DFT results

Experiment gives AgAlTe2 (chalcopyrite, I-42d) a band gap of 2.27 eV (direct).
Q: What does HSE06 give for AgAlTe₂ (P3m1)?
A: The theoretical smallest direct gap is 1.156 eV and the hole mass (harmonic mean over directions) is 0.339 m_e.